First-principles data

compound; space group; method; result
Ca₄MgIn₃; R3̄m, no. 166; r²SCAN; "formation energy relative to the convex hull 3 meV atom⁻¹; energy of cohesion 2.63 eV atom⁻¹; N(EF) 0.44 per eV per atom; band-structure Sommerfeld coefficient γ_band 8.24 mJ/(mol K²); crystallographic density Dx 3.83 g/cc"
Rh5PdGa6; Immm; r²SCAN; "formation energy relative to the convex hull 37 meV atom⁻¹; energy of cohesion 4.71 eV atom⁻¹; N(EF) 0.49 per eV per atom; band-structure Sommerfeld coefficient γ_band 13.9 mJ/(mol K²); crystallographic density Dx 10.49 g/cc"
Ni₁₄IrGe; Amm2, no. 38; r²SCAN; "formation energy relative to the convex hull 46 meV atom⁻¹; energy of cohesion 4.78 eV atom⁻¹; N(EF) 1.08 per eV per atom; band-structure Sommerfeld coefficient γ_band 40.6 mJ/(mol K²); crystallographic density Dx 10.24 g/cc; ΔHf (incl. SOC) -0.018 eV atom⁻¹"
Sc₅Ir₆Al; Immm, no. 71; r²SCAN; "formation energy relative to the convex hull 17 meV atom⁻¹; energy of cohesion 6.64 eV atom⁻¹; N(EF) 0.10 per eV per atom; band-structure Sommerfeld coefficient γ_band 3.0 mJ/(mol K²); crystallographic density Dx 12.14 g/cc; ΔHf (incl. SOC) -1.076 eV atom⁻¹"
BaLaAgTe₂S; Cmcm, no. 63; r²SCAN+rVV10; "isochoric molar heat capacity at 50 K 76.2 J/(mol K); isochoric molar heat capacity at 100 K 119.4 J/(mol K); isochoric molar heat capacity at 200 K 140.4 J/(mol K); isochoric molar heat capacity at 298 K 145.2 J/(mol K); isochoric molar heat capacity at 600 K 148.8 J/(mol K); isochoric molar heat capacity at 1000 K 149.4 J/(mol K)"
MgPd4Au3; I4/mmm; r²SCAN; "formation energy relative to the convex hull 11 meV atom⁻¹; energy of cohesion 3.87 eV atom⁻¹; N(EF) 0.35 per eV per atom; band-structure Sommerfeld coefficient γ_band 6.48 mJ/(mol K²); crystallographic density Dx 13.54 g/cc; ΔHf (incl. SOC) -0.334 eV atom⁻¹"
Ti2IrZn2; Cmmm; r²SCAN; "formation energy relative to the convex hull 80 meV atom⁻¹; energy of cohesion 4.36 eV atom⁻¹; N(EF) 0.56 per eV per atom; band-structure Sommerfeld coefficient γ_band 6.55 mJ/(mol K²); crystallographic density Dx 9.34 g/cc; ΔHf (incl. SOC) -0.477 eV atom⁻¹"
La₆As₂PSe₃; C2/m, no. 12; r²SCAN+rVV10; "formation energy relative to the convex hull 0.0 meV atom⁻¹; energy of cohesion 5.71 eV atom⁻¹; N(EF) 0.39 per eV per atom; band-structure Sommerfeld coefficient γ_band 11.2 mJ/(mol K²); crystallographic density Dx 6.08 g/cc"
Cs2MgS2; Ibam; first-order quasi-harmonic phonons in HSE06 (with r²SCAN's k-mesh correction); "B_Reuss at 300 K from HSE06 17.4 GPa; coefficient of linear thermal expansion αL at 300 K, averaged over directions (HSE06 hybrid functional) 26.9 ×10⁻⁶ K⁻¹; mode-averaged Gruneisen parameter ⟨γ⟩ from HSE06 at T = 300 K 1.39; heat capacity at constant pressure at 300 K by HSE06 121.5 J/(mol K); rate of pressure rise with temperature at constant volume (HSE06, 300 K) 1.59 MPa/K; HSE06 volume at 300 K including vibrational effects 34.75 Å3/atom"
Hf₄Ti₂Ge₃C₃; C2/c, no. 15; r²SCAN; "formation energy relative to the convex hull 33 meV atom⁻¹; energy of cohesion 6.66 eV atom⁻¹; N(EF) 0.38 per eV per atom; band-structure Sommerfeld coefficient γ_band 10.7 mJ/(mol K²); crystallographic density Dx 9.83 g/cc; ΔHf (incl. SOC) -0.883 eV atom⁻¹"
Ti₁₂IrIn₃; P4/mmm, no. 123; r²SCAN; "formation energy relative to the convex hull 34 meV atom⁻¹; energy of cohesion 4.68 eV atom⁻¹; N(EF) 0.76 per eV per atom; band-structure Sommerfeld coefficient γ_band 28.8 mJ/(mol K²); crystallographic density Dx 6.43 g/cc; ΔHf (incl. SOC) -0.271 eV atom⁻¹"
Ta₄NbS₈; P6₃/mmc, no. 194; r²SCAN; "formation energy relative to the convex hull 0.0 meV atom⁻¹; energy of cohesion 6.04 eV atom⁻¹; N(EF) 0.27 per eV per atom; band-structure Sommerfeld coefficient γ_band 8.3 mJ/(mol K²); crystallographic density Dx 7.33 g/cc; ΔHf (incl. SOC) -1.275 eV atom⁻¹"